Cs₂SrH₄ in I4/mmm / DD-RSH-CAM with spin-orbit coupling / calculated energy band gap: 5.44 eV
Li2CuAs in P63/mmc / HSE06 hybrid DFT / calculated energy band gap: 0.00 eV
Li₂HfMoO₆ in R3 / HSE06 hybrid DFT / calculated energy band gap: 4.54 eV
Mn₂TlAsSe in I4mm / HSE06 hybrid DFT / calculated energy band gap: 1.49 eV